Compound, Space group, Method, Result
LaSiBO5 stillwellite, P31, r2SCAN meta-GGA, B0 148 GPa
Ba2ZrO4(001) grown on WSe2(0001), -, r2SCAN+rVV10, work of separation (WoS) 0.406 J/m2; minimum distance across the interface d_min 3.49 Å; interface dipole -0.549 eV